Measured properties

Na4Al3Si3O12Cl (sodalite, P-43n, Z = 2) by measurement -> conventional cell volume 705 Å³
LaF3 (tysonite, P-3c1, Z = 6, 288 K) by measurement -> conventional cell volume 328.8 Å³